DFT results

MgCdTe₂ (space group I-42d) by PBEsol => cell volume 540.0 Å³, number of atoms in the cell 16
Li₃NpO₄ (space group Fmmm) by r2SCAN => cell volume 668.7 Å³, number of formula units Z 8